Computed values

* L21 InNi2Ti: revTPSS net spin moment 0.00 μB/atom
* amorphous Si30.9Zr8.7O22.3N38: r2SCAN+rVV10 (remark: a learned potential made the glass) mass density ρ_m 3.502 g cm⁻³, tensile modulus 161.919 GPa, average cation coordination number 4.379, bond length (mean) 1.840 Å, ΔE_form -1.825 eV atom⁻¹
* BiS2 (#12), p-type transport: r2SCAN with spin–orbit coupling (remark: The undoped crystal's own electrons and holes change the coefficient by 10 μV/K or more up to 10¹⁸ per cm³ at 900 K, and the second set's often at heavier doping and lower temperature too. Those values hang on the gap, and on giving electrons and holes the same relaxation time. r2SCAN usually makes a gap too narrow. HSE06 gives these bands a gap of 1.47 eV) thermoelectric power (TEP) at room temperature with doping of 1e+18 per cubic centimetre 680 uV/K, thermoelectric power (TEP) at room temperature with doping of 1e+19 per cubic centimetre 482 uV/K, thermoelectric power (TEP) at room temperature with doping of 1e+20 per cubic centimetre 287 uV/K, thermoelectric power (TEP) at room temperature with doping of 1e+21 per cubic centimetre 112 uV/K
* IrMgRhZr (#216): r2SCAN unscreened free-electron (Drude) plasma energy 2.73 eV, lowest plasmon energy 13.94 eV, −Re(ε)/Im(ε) at a wavelength of 633 nm 0.25, fraction of incident sunlight absorbed by an opaque specimen 40 %, visible light transmission (VLT) through a 10 nm film 34 %, average imaginary part of the interband relative permittivity (800–2500 nm) 58
* Ti3Rh4Ga (Pmma): r2SCAN d_NN(Ti–Rh) 2.60 Å, d_NN(Rh–Ga) 2.66 Å
* BSe, atomically thin sheet, two layers, turned 180°, Se over Se: LDA interlayer binding energy of the bilayer 0.057 J/m^2
* Cu2Ag2Au3Zn4 (P-3m1): r2SCAN d_NN(Cu–Zn) 2.57 Å, d_NN(Au–Zn) 2.58 Å, d_NN(Cu–Au) 2.65 Å, d_NN(Ag–Zn) 2.66 Å
* N2NbSc (#194): PBEsol net spin moment 0.00 μB/atom
* AlIn7P8 (#216), P-on-Al antisite defect (P_Al): r2SCAN+rVV10 with HSE06 band edges 300 K emission peak width (FWHM) for capture of a VBM hole by the 0 charge state 0.26 eV
* TaNbO5 (Pmc21): r2SCAN+rVV10 volume per atom 12.3 Å3/atom
* CsRb2TiF7 (P4/mbm): r2SCAN electric field gradient V_zz at Cs -5.62 ×10²¹ V/m², asymmetry parameter η of the Cs EFG tensor 0.00, Cs quadrupolar coupling magnitude 0.466 MHz, highest NQR transition frequency for Cs 0.100 MHz, electric field gradient V_zz at Rb 0.94 ×10²¹ V/m², asymmetry parameter η of the Rb EFG tensor 0.00
* AgLaScZn (#216): r2SCAN DOS(E_F) 0.77 per eV per atom
* As2CsMg2Na (#99): r2SCAN+rVV10 mean net atomic charge of Cs from Bader analysis 0.69 e, mean net atomic charge of Na from Bader analysis 0.83 e, mean net atomic charge of Mg from Bader analysis 1.57 e, mean net atomic charge of As from Bader analysis -2.34 e
* MgIrZn4 (P6/mmm): r2SCAN elastic stiffness constant C11 232 GPa, elastic stiffness constant C12 101 GPa, elastic stiffness constant C13 55.8 GPa, elastic stiffness constant C33 173 GPa, elastic stiffness constant C44 56.5 GPa
* monolayer PtTe2 on In(001): r2SCAN+rVV10 with HSE06 band edges (remark: this method failed a lab check: a barrier's change between two contacts, against spectra) electron Schottky barrier 0.661 eV, hole Schottky barrier -0.00966 eV
* BaSr2PbI8 (P2/m): r2SCAN+rVV10 mean Bader atomic volume of barium 29.6 Å³, mean Bader atomic volume of strontium 20.8 Å³, mean Bader atomic volume of lead 27.0 Å³, mean Bader atomic volume of iodine 56.9 Å³